Computed values

1. Sr3Ni2Sn3 (C2/m): DFT (r2SCAN) single-crystal elastic constant C11 66.4 GPa, single-crystal elastic constant C12 39.2 GPa, single-crystal elastic constant C13 12.5 GPa, single-crystal elastic constant C22 100 GPa, single-crystal elastic constant C23 24.5 GPa, single-crystal elastic constant C33 66.7 GPa
2. Hg2AsCl2 (C2/m): r2SCAN+rVV10 single-crystal elastic constant C44 20.7 GPa, single-crystal elastic constant C55 15.0 GPa, single-crystal elastic constant C66 1.2 GPa, single-crystal elastic constant C15 5.9 GPa, single-crystal elastic constant C25 6.9 GPa, single-crystal elastic constant C35 7.5 GPa
3. HfRhPtCu (Pmmm): DFT (r2SCAN) single-crystal elastic constant C11 316 GPa, single-crystal elastic constant C12 165 GPa, single-crystal elastic constant C13 180 GPa, single-crystal elastic constant C22 300 GPa, single-crystal elastic constant C23 155 GPa, single-crystal elastic constant C33 311 GPa
4. K2SnO2 (P212121): DFT (r2SCAN) single-crystal elastic constant C44 16.2 GPa, single-crystal elastic constant C55 12.1 GPa, single-crystal elastic constant C66 21.4 GPa
5. Nb2MoO8 (P1): DFT (r2SCAN) single-crystal elastic constant C45 0.0 GPa, single-crystal elastic constant C46 0.0 GPa, single-crystal elastic constant C56 -1.6 GPa
6. ScVN2 (P63/mmc): DFT (r2SCAN) single-crystal elastic constant C11 527 GPa, single-crystal elastic constant C12 151 GPa, single-crystal elastic constant C13 118 GPa, single-crystal elastic constant C33 628 GPa, single-crystal elastic constant C44 186 GPa
7. Rb2Li2ThTe4 (C2/m): r2SCAN+rVV10 single-crystal elastic constant C46 1.6 GPa
8. Sb2O2(CO3) (Cm): r2SCAN+rVV10 and r2SCAN single-crystal elastic constant C11 102 GPa, single-crystal elastic constant C12 40.2 GPa, single-crystal elastic constant C13 9.4 GPa, single-crystal elastic constant C22 90.0 GPa, single-crystal elastic constant C23 15.1 GPa, single-crystal elastic constant C33 37.6 GPa
9. Cs2BeF4 (Pnma): DFT (r2SCAN) single-crystal elastic constant C44 13.6 GPa, single-crystal elastic constant C55 15.1 GPa, single-crystal elastic constant C66 14.3 GPa
10. SnP15 (P-1): r2SCAN+rVV10 single-crystal elastic constant C44 14.4 GPa, single-crystal elastic constant C55 15.4 GPa, single-crystal elastic constant C66 16.4 GPa, single-crystal elastic constant C14 -1.9 GPa, single-crystal elastic constant C15 -5.3 GPa, single-crystal elastic constant C16 1.1 GPa
11. Nd2Ni5B4 (C2/m): DFT (r2SCAN) single-crystal elastic constant C44 68.8 GPa, single-crystal elastic constant C55 50.7 GPa, single-crystal elastic constant C66 113 GPa, single-crystal elastic constant C15 23.5 GPa, single-crystal elastic constant C25 -9.8 GPa, single-crystal elastic constant C35 1.6 GPa
12. SrCrAsO6 (P312): r2SCAN+U single-crystal elastic constant C11 261 GPa, single-crystal elastic constant C12 133 GPa, single-crystal elastic constant C13 55.8 GPa, single-crystal elastic constant C33 131 GPa, single-crystal elastic constant C44 40.7 GPa, single-crystal elastic constant C15 -24.6 GPa